DFT results

According to RPBE, an ordered NiGa$_{0.25}$Al$_{0.75}$(110) slab [Im$\bar{3}$m] (remark: on the NiAl side of (110), next to Ni) has a DFT-RPBE H$_2$ dissociation barrier starting from the gas-phase molecule of 0.49 eV and a RPBE transition-state energy for H$_2$ dissociation of 0.49 eV.